DFT results

According to LDA, C1 Ga1 V2 [P63/mmc] has a unit cell volume (Z = 2) of 90.66 Å³.
According to r2SCAN, Al12 Pd7 Y2 [P-6] has a volume of the unit cell (Z = 1) of 349.0 Å³.